| Compound | Symmetry | System | Functional | Remark | Result |
|---|---|---|---|---|---|
| Ba3Al2S6 | C2/c, No. 15 | p-type conduction | HSE06 with spin–orbit coupling | - | highest power factor over relaxation time (300 K) 4.7 ×10¹⁰ W/(m K² s); highest power factor over relaxation time (600 K) 7.5 ×10¹⁰ W/(m K² s); highest power factor over relaxation time (900 K) 9.4 ×10¹⁰ W/(m K² s) |
| Hf(SO4)2 | Pnma, No. 62 | n-type carriers | r2SCAN with spin–orbit coupling | - | highest power factor over relaxation time (300 K) 15 ×10¹⁰ W/(m K² s); highest power factor over relaxation time (600 K) 24 ×10¹⁰ W/(m K² s); highest power factor over relaxation time (900 K) 27 ×10¹⁰ W/(m K² s) |
| palmierite (K2Pb(SO4)2) | - | p-type conduction | r2SCAN with spin–orbit coupling | - | highest power factor over relaxation time (300 K) 16 ×10¹⁰ W/(m K² s); highest power factor over relaxation time (600 K) 22 ×10¹⁰ W/(m K² s); highest power factor over relaxation time (900 K) 23 ×10¹⁰ W/(m K² s) |
| BaLaGaS4 | P21/m | holes | HSE06 with spin–orbit coupling | - | highest power factor over relaxation time (300 K) 9.6 ×10¹⁰ W/(m K² s); highest power factor over relaxation time (600 K) 21 ×10¹⁰ W/(m K² s); highest power factor over relaxation time (900 K) 30 ×10¹⁰ W/(m K² s) |
| SrPt4P6 | C2/c, No. 15 | n-type carriers | HSE06 with spin–orbit coupling | - | highest power factor over relaxation time (with a coefficient of at least 100 microvolt per K, 300 K) 5.3 ×10¹⁰ W/(m K² s); highest power factor over relaxation time (with a coefficient of at least 100 microvolt per K, 600 K) 17 ×10¹⁰ W/(m K² s) |
| Cu9SbAs2S12 | I-42m, No. 121 | n-type carriers | HSE06 with spin–orbit coupling | - | highest power factor over relaxation time (300 K) 5.0 ×10¹⁰ W/(m K² s); highest power factor over relaxation time (600 K) 14 ×10¹⁰ W/(m K² s); highest power factor over relaxation time (900 K) 25 ×10¹⁰ W/(m K² s) |
| CuRhS2 | R-3m | holes | HSE06 with spin–orbit coupling | - | highest power factor over relaxation time (300 K) 19 ×10¹⁰ W/(m K² s); highest power factor over relaxation time (600 K) 45 ×10¹⁰ W/(m K² s); highest power factor over relaxation time (900 K) 70 ×10¹⁰ W/(m K² s) |
| CaSiF6 | Fm-3m, No. 225 | n-type carriers | r2SCAN with spin–orbit coupling | - | highest power factor over relaxation time (300 K) 3.4 ×10¹⁰ W/(m K² s); highest power factor over relaxation time (600 K) 9.4 ×10¹⁰ W/(m K² s); highest power factor over relaxation time (900 K) 17 ×10¹⁰ W/(m K² s) |
| SrTa2O6 | P4/mmm, No. 123 | n-type carriers | r2SCAN with spin–orbit coupling | - | highest power factor over relaxation time (300 K) 7.0 ×10¹⁰ W/(m K² s); highest power factor over relaxation time (600 K) 21 ×10¹⁰ W/(m K² s); highest power factor over relaxation time (900 K) 35 ×10¹⁰ W/(m K² s) |
| Cu2CdGeTe3S | Cm, No. 8 | n-type carriers | r2SCAN with spin–orbit coupling | The undoped crystal's own electrons and holes change the coefficient by 10 μV/K or more up to 10¹⁸ per cm³ at 300 K, up to 10¹⁹ at 600 K and up to 10¹⁹ at 900 K, and the second set's often at heavier doping and lower temperature too. Those values hang on the gap, and on giving electrons and holes the same relaxation time. r2SCAN usually makes a gap too narrow. HSE06 gives these bands a gap of 0.66 eV | highest power factor over relaxation time (300 K) 3.1 ×10¹⁰ W/(m K² s); highest power factor over relaxation time (600 K) 10 ×10¹⁰ W/(m K² s); highest power factor over relaxation time (900 K) 19 ×10¹⁰ W/(m K² s) |
| Ta2O5 | C2, No. 5 | p-type conduction | HSE06 with spin–orbit coupling | - | highest power factor over relaxation time (with a coefficient of at least 100 microvolt per K, 300 K) 14 ×10¹⁰ W/(m K² s) |
| YCl3 | C2/m, No. 12 | n-type carriers | HSE06 with spin–orbit coupling | - | highest power factor over relaxation time (300 K) 15 ×10¹⁰ W/(m K² s); highest power factor over relaxation time (600 K) 31 ×10¹⁰ W/(m K² s); highest power factor over relaxation time (900 K) 40 ×10¹⁰ W/(m K² s) |
| Sn3SeS3 | P21/m, No. 11 | p-type conduction | HSE06 with spin–orbit coupling | - | highest power factor over relaxation time (300 K) 5.3 ×10¹⁰ W/(m K² s); highest power factor over relaxation time (600 K) 9.1 ×10¹⁰ W/(m K² s); highest power factor over relaxation time (900 K) 11 ×10¹⁰ W/(m K² s) |
| ThFe4P12 | Im-3, No. 204 | p-type conduction | HSE06 with spin–orbit coupling | - | highest power factor over relaxation time (300 K) 2.0 ×10¹⁰ W/(m K² s); highest power factor over relaxation time (600 K) 5.8 ×10¹⁰ W/(m K² s); highest power factor over relaxation time (900 K) 12 ×10¹⁰ W/(m K² s) |
| InNbO4 | C2/m, No. 12 | n-type carriers | r2SCAN with spin–orbit coupling | - | highest power factor over relaxation time (300 K) 21 ×10¹⁰ W/(m K² s); highest power factor over relaxation time (600 K) 35 ×10¹⁰ W/(m K² s); highest power factor over relaxation time (900 K) 38 ×10¹⁰ W/(m K² s) |
| Zn2PN3 | Cmc21 | holes | HSE06 with spin–orbit coupling | - | highest power factor over relaxation time (with a coefficient of at least 100 microvolt per K, 300 K) 21 ×10¹⁰ W/(m K² s) |
| Ba3Sc2S6 | I4/mmm, No. 139 | n-type carriers | r2SCAN with spin–orbit coupling | - | highest power factor over relaxation time (with a coefficient of at least 100 microvolt per K, 900 K) 15 ×10¹⁰ W/(m K² s) |
| LaWBO6 | P21, No. 4 | n-type carriers | HSE06 with spin–orbit coupling | - | highest power factor over relaxation time (300 K) 12 ×10¹⁰ W/(m K² s); highest power factor over relaxation time (600 K) 23 ×10¹⁰ W/(m K² s); highest power factor over relaxation time (900 K) 32 ×10¹⁰ W/(m K² s) |
| Cu2BeGeS4 | I-42m, No. 121 | n-type carriers | r2SCAN with spin–orbit coupling | The undoped crystal's own electrons and holes change the coefficient by 10 μV/K or more up to 10¹⁸ per cm³ at 600 K and up to 10¹⁹ at 900 K, and the second set's often at heavier doping and lower temperature too. Those values hang on the gap, and on giving electrons and holes the same relaxation time. r2SCAN usually makes a gap too narrow. HSE06 gives these bands a gap of 1.53 eV | highest power factor over relaxation time (300 K) 7.8 ×10¹⁰ W/(m K² s); highest power factor over relaxation time (600 K) 21 ×10¹⁰ W/(m K² s); highest power factor over relaxation time (900 K) 37 ×10¹⁰ W/(m K² s) |
| CaSn4Te5 | I4/mmm, No. 139 | n-type carriers | r2SCAN with spin–orbit coupling | The undoped crystal's own electrons and holes change the coefficient by 10 μV/K or more up to 10¹⁹ per cm³ at 600 K and up to 10²⁰ at 900 K, and the second set's often at heavier doping and lower temperature too. Those values, of which some even have their sign reversed, hang on the gap, and on giving electrons and holes the same relaxation time. r2SCAN usually makes a gap too narrow. HSE06 gives these bands a gap of 0.32 eV | highest power factor over relaxation time (with a coefficient of at least 100 microvolt per K, 300 K) 6.3 ×10¹⁰ W/(m K² s) |
| Ba2Ag2SbP | P-6m2 | electrons | r2SCAN with spin–orbit coupling | The undoped crystal's own electrons and holes change the coefficient by 10 μV/K or more up to 10¹⁸ per cm³ at 300 K, up to 10²⁰ at 600 K and up to 10²⁰ at 900 K, and the second set's often at heavier doping and lower temperature too. Those values, of which some even have their sign reversed, hang on the gap, and on giving electrons and holes the same relaxation time. r2SCAN usually makes a gap too narrow. HSE06 gives these bands a gap of 0.38 eV | highest power factor over relaxation time (with a coefficient of at least 100 microvolt per K, 300 K) 16 ×10¹⁰ W/(m K² s) |
| Pr2NCl3 | Ibam | holes | r2SCAN with spin–orbit coupling | - | highest power factor over relaxation time (300 K) 17 ×10¹⁰ W/(m K² s); highest power factor over relaxation time (600 K) 22 ×10¹⁰ W/(m K² s); highest power factor over relaxation time (900 K) 22 ×10¹⁰ W/(m K² s) |
| ZnPtF6 | R-3 | electrons | HSE06 with spin–orbit coupling | - | highest power factor over relaxation time (300 K) 19 ×10¹⁰ W/(m K² s); highest power factor over relaxation time (600 K) 35 ×10¹⁰ W/(m K² s); highest power factor over relaxation time (900 K) 41 ×10¹⁰ W/(m K² s) |
| HoBi2O4Br | P4/mmm | holes | r2SCAN with spin–orbit coupling | - | highest power factor over relaxation time (with a coefficient of at least 100 microvolt per K, 300 K) 13 ×10¹⁰ W/(m K² s) |
| PO2F | P212121 | holes | r2SCAN with spin–orbit coupling | The holes are so heavy that they may hop rather than move in bands, which the calculation assumes | highest power factor over relaxation time (300 K) 17 ×10¹⁰ W/(m K² s); highest power factor over relaxation time (600 K) 22 ×10¹⁰ W/(m K² s); highest power factor over relaxation time (900 K) 21 ×10¹⁰ W/(m K² s) |
| LaGaOSe2 | Pca21 | holes | r2SCAN with spin–orbit coupling | - | highest power factor over relaxation time (300 K) 3.2 ×10¹⁰ W/(m K² s); highest power factor over relaxation time (600 K) 11 ×10¹⁰ W/(m K² s); highest power factor over relaxation time (900 K) 20 ×10¹⁰ W/(m K² s) |
| ordered In0.5Al0.5Sb | R3m, No. 160 | p-type conduction | HSE06 with spin–orbit coupling | - | highest power factor over relaxation time (with a coefficient of at least 100 microvolt per K, 300 K) 3.2 ×10¹⁰ W/(m K² s) |
| MgBeSe2 | Cm, No. 8 | p-type conduction | r2SCAN with spin–orbit coupling | - | highest power factor over relaxation time (with a coefficient of at least 100 microvolt per K, 300 K) 6.8 ×10¹⁰ W/(m K² s) |
| LaZn2PN4 | I-42m, No. 121 | p-type conduction | HSE06 with spin–orbit coupling | - | highest power factor over relaxation time (300 K) 30 ×10¹⁰ W/(m K² s); highest power factor over relaxation time (600 K) 68 ×10¹⁰ W/(m K² s); highest power factor over relaxation time (900 K) 88 ×10¹⁰ W/(m K² s) |
| LaLuO3 | R-3, No. 148 | n-type carriers | r2SCAN with spin–orbit coupling | - | highest power factor over relaxation time (300 K) 7.2 ×10¹⁰ W/(m K² s); highest power factor over relaxation time (600 K) 14 ×10¹⁰ W/(m K² s); highest power factor over relaxation time (900 K) 19 ×10¹⁰ W/(m K² s) |
| ordered Mg0.75Zn0.25O | Pmmm, No. 47 | p-type conduction | HSE06 with spin–orbit coupling | - | highest power factor over relaxation time (300 K) 13 ×10¹⁰ W/(m K² s); highest power factor over relaxation time (600 K) 37 ×10¹⁰ W/(m K² s); highest power factor over relaxation time (900 K) 59 ×10¹⁰ W/(m K² s) |
| orthorhombic DyAlO3 | - | n-type carriers | r2SCAN with spin–orbit coupling | - | highest power factor over relaxation time (300 K) 8.6 ×10¹⁰ W/(m K² s); highest power factor over relaxation time (600 K) 20 ×10¹⁰ W/(m K² s); highest power factor over relaxation time (900 K) 34 ×10¹⁰ W/(m K² s) |